## monoclinic Ga3InN4 (Cm, monoclinic), N vacancy (VN), site 2a: 0.43 0 0.74
r2SCAN with HSE06 band edges results
remark: further charges may be stable
E(+1/0) - E_VBM: 2.16 eV
E_CBM - E(+1/0): 0.02 eV

## orthorhombic U3LiO8 (Amm2, orthorhombic), for T = 300 K
r2SCAN+U results
3rd-order/2nd-order force ratio in percent for thermal displacements with classical statistics: 14
percent 4-phonon contribution to τ⁻¹ of heat-carrying phonons: 7
coherence contribution to lattice thermal conductivity in percent: 7